[DFT (r2SCAN)] Zr3ON in R-3: density of states at the Fermi level = 0.50 per eV per atom